formula	space group	system	method	result	experimental value
TlAlSBr2	P21	-	r2SCAN+rVV10	density 4.78 g/cm³; energy above competing phases 28 meV/atom; cohesive energy 3.56 eV/atom	-
PtSbI	P42/mmc	-	r2SCAN+rVV10	density 8.31 g/cm³; energy above competing phases -7 meV/atom; cohesive energy 3.83 eV/atom; states at Fermi level 0.20 per eV per atom	-
Al	-	-1% uniaxial strain parallel to [110]	PBEsol	density 2.784 g/cm³; mean distance to the nearest neighbour 2.810 Å; shortest distance from Al to its first shell of neighbours 2.810 Å; longest distance from Al to its first shell of neighbours 2.850 Å; mean transverse strain 0.240 %	unstrained Al (fcc, Fm-3m): density = 2690 kg/m³
zircon-type ScVO₄	-	-	r²SCAN	density 3.78 g/cm³; energy above competing phases -55 meV/atom; cohesive energy 6.48 eV/atom	density = 3600 kg/m³
CsCu₃Se₂	P3̄m1	-	PBE	density 4.30 g/cm³; energy above competing phases -15 meV/atom; cohesive energy 3.22 eV/atom	-
TlSe-type TlS	-	-	r²SCAN	density 7.34 g/cm³; energy above competing phases 11 meV/atom; cohesive energy 2.84 eV/atom	density = 7.62 g/cm³ (tetragonal)
W₂MoO₉	Cmm2	-	r²SCAN	density 5.51 g/cm³; cohesive energy 6.14 eV/atom	-
Bi₂UO₆	P3̄m1	-	r2SCAN+rVV10	density 10.09 g/cm³; cohesive energy 5.40 eV/atom	-
LiVO2	I41/amd	-	r2SCAN+U	density 4.18 g/cm³; energy above competing phases -41 meV/atom	LiVO2 (R-3m): density = 4.4 g/cm³
Cs2FeCrS4	C2/m	-	r2SCAN+rVV10	density 3.64 g/cm³; energy above competing phases 32 meV/atom; cohesive energy 3.96 eV/atom	-
TiNF	P4/nmm	-	r²SCAN	density 3.83 g/cm³; cohesive energy 5.95 eV/atom	-
NaCl-type ThGe	-	-	r²SCAN	density 8.95 g/cm³; energy above competing phases -155 meV/atom; cohesive energy 5.82 eV/atom; states at Fermi level 0.24 per eV per atom	density = 9.15 g/cm³ (NaCl type, pycnometry)
Hg₃Zn₂(PO₄)₂	P2₁/c	-	r2SCAN+rVV10	density 6.78 g/cm³; energy above competing phases -2 meV/atom; cohesive energy 4.09 eV/atom	-
Li₄SnS₄	P4̄2₁c	-	PBEsol	density 2.76 g/cm³	Li4SnS4 (orthorhombic, Pnma): density = 2.6 g/cm³ (100 K, X-ray density)
NaHf₄Os₃Au₂	P4/mmm	-	r²SCAN	density 15.38 g/cm³; energy above competing phases 48 meV/atom; cohesive energy 6.38 eV/atom; states at Fermi level 0.32 per eV per atom	-
RaBeO₂	Cmce	-	r²SCAN	density 7.93 g/cm³; cohesive energy 5.53 eV/atom	-
LiCaVO4	Imma	-	r²SCAN	density 3.19 g/cm³; energy above competing phases 66 meV/atom; cohesive energy 5.63 eV/atom	-
Co₂H	P3̄m1	-	r²SCAN	density 8.51 g/cm³; cohesive energy 3.87 eV/atom; states at Fermi level 0.55 per eV per atom	-
RhPtAl₂	P2₁	-	r²SCAN	density 10.34 g/cm³; energy above competing phases 96 meV/atom; cohesive energy 5.62 eV/atom; states at Fermi level 0.46 per eV per atom	-
Be3GaAsTe3	R3m	-	r2SCAN+rVV10	density 5.13 g/cm³; energy above competing phases 9 meV/atom; cohesive energy 3.60 eV/atom	-
K2TiMoO6	R3m	-	r²SCAN	density 4.27 g/cm³; energy above competing phases 62 meV/atom; cohesive energy 5.44 eV/atom	-
L21 ScCu₂Ga	-	-	PBE	density 6.74 g/cm³; energy above competing phases -6 meV/atom; cohesive energy 3.83 eV/atom; states at Fermi level 0.36 per eV per atom	-
marcasite-type RuTe₂	Pnnm	-	r²SCAN	density 8.53 g/cm³; energy above competing phases -398 meV/atom; cohesive energy 4.01 eV/atom	RuTe2 (pyrite, Pa-3): density = 9.066 g/cm³
Pr2FeCoSi6	Cm	-	r²SCAN	density 5.69 g/cm³; energy above competing phases 41 meV/atom; states at Fermi level 0.32 per eV per atom	-
Li4MnO3	I-4m2	-	r²SCAN	density 2.94 g/cm³; cohesive energy 4.21 eV/atom	-
RbCuZrSe₃	Cmcm	-	PBE	density 5.05 g/cm³; energy above competing phases -70 meV/atom; cohesive energy 4.20 eV/atom	-
ZrTi₂BC₂	Cmcm	-	r²SCAN	density 5.36 g/cm³; energy above competing phases 90 meV/atom; cohesive energy 6.99 eV/atom; states at Fermi level 0.28 per eV per atom	-
ZrCl₂	Pmmn	-	r2SCAN+D4	density 3.89 g/cm³; energy above competing phases 98 meV/atom	-
TaNbSn	Pnma	-	r²SCAN	density 11.45 g/cm³; energy above competing phases 48 meV/atom; cohesive energy 5.94 eV/atom; states at Fermi level 0.46 per eV per atom	-
Ba₂Pd₄Ag₃In₃	Pmm2	-	r²SCAN	density 8.37 g/cm³; cohesive energy 3.50 eV/atom; states at Fermi level 0.56 per eV per atom	-
CsCl-type ZrRu	-	-	r²SCAN	density 9.22 g/cm³; cohesive energy 6.71 eV/atom; states at Fermi level 0.23 per eV per atom	-
Cs₂Li₃CrO₄	Ibam	-	r²SCAN	density 4.26 g/cm³; cohesive energy 3.84 eV/atom	-